Compound, Symmetry, Method, Result
Tc3Co, P63/mmc, r²SCAN, cell volume (8 atoms) 105.2 Å³; volume per atom 13.15 Å³
NaSr5Ca2MnMo7O32, #3, r2SCAN+rVV10, unit cell volume (Z = 1) 661.4 Å³
Cs2KAg2Br7, I4/mmm, r2SCAN+rVV10, volume of the conventional unit cell (Z = 2) 795.8 Å³
CaMgF4, #109, GAM, unit-cell volume (24 atoms) 330.9 Å³; volume per atom 13.79 Å³
Pd5Zn2Al, #139, r²SCAN, conventional cell volume 227.7 Å³; number of formula units Z 2
Eu2YAl6Ge6, #162, PET-OMat-S (machine-learned potential), volume of the unit cell (15 atoms) 328.7 Å³; volume per atom 21.91 Å³
Zn2ZrO4, #148, r²SCAN, "cell volume (hexagonal axes, 126 atoms) 1693 Å³"
In3GaAs2Bi2, #25, r²SCAN, unit cell volume 253.4 Å³; number of formula units Z 1
La3YO6, #206, r2SCAN+rVV10, volume of the unit cell (80 atoms) 1390 Å³
AgAuGa2Se4, #82, PET-OMat-S (machine-learned potential), conventional cell volume 410.5 Å³; number of formula units Z 2
Mg6TiO8, #225, MS0, unit cell volume (60 atoms) 597.8 Å³
rhombohedral antimony, -, r2SCAN+D3(BJ), unit cell volume (hexagonal axes) 182.8 Å³; number of atoms in the cell 6
TiMoRu2N2, #99, LDA, volume of the conventional unit cell 68.61 Å³; number of atoms in the cell 6
SnI4 (tin(IV) iodide), #215, r2SCAN+rVV10, unit cell volume (Z = 1) 225.2 Å³; volume per atom 45.04 Å³
Ca2CuO2Br, #166, PET-OMAD-S+D3(BJ) (machine-learned potential), volume of the unit cell (hexagonal axes) 323.1 Å³; number of formula units Z 3
RbNaCuBr4, #119, PET-OMat-S (machine-learned potential), volume of the conventional unit cell (14 atoms) 534.6 Å³
Sc2TiFeO6, Amm2, PBE, volume of the conventional unit cell (20 atoms) 335.4 Å³
MoPt3Te8, C2/m, rev-vdW-DF2, volume of the conventional unit cell 612.5 Å³; number of formula units Z 2
Ti6ON2, #136, r²SCAN, unit-cell volume (18 atoms) 220.3 Å³
ZrSiO4, I41/amd, rigid-ion Morse (force field), conventional cell volume (Z = 4) 262.0 Å³; volume per atom 10.92 Å³
YAg2In, #194, r²SCAN, volume of the conventional unit cell (Z = 2) 175.4 Å³
CoAg2, #225, PBEsol, cell volume 206.0 Å³; number of formula units Z 4; volume per atom 17.17 Å³
CdZn5Se6, #156, SevenNet-0 (machine-learned potential), unit-cell volume (12 atoms) 296.0 Å³; volume per atom 24.67 Å³
purple plague (AuAl2), -, PBEsol, unit cell volume 216.0 Å³; number of formula units Z 4
Na2SrZnSb2, #26, r2SCAN+rVV10, unit cell volume (12 atoms) 330.1 Å³
MnPbBi, #70, PBE, volume of the unit cell 1168 Å³; number of atoms in the cell 48
Ag2ZnSiS4, #7, r²SCAN, unit cell volume (Z = 2) 333.6 Å³
AgNbO3, Pbcm, r2SCAN+rVV10, unit-cell volume (Z = 8) 483.6 Å³
CaMgLaAg, #99, HSE06, unit cell volume 117.5 Å³; number of formula units Z 1
Mo2AlSi3, P1, r²SCAN, conventional cell volume (18 atoms) 247.0 Å³; volume per atom 13.72 Å³
Ra2DyCu2CoO7, #47, r2SCAN+U, conventional cell volume (13 atoms) 181.9 Å³
LuScB2O6, R-3, r²SCAN, volume of the conventional unit cell (hexagonal axes) 318.7 Å³; number of formula units Z 3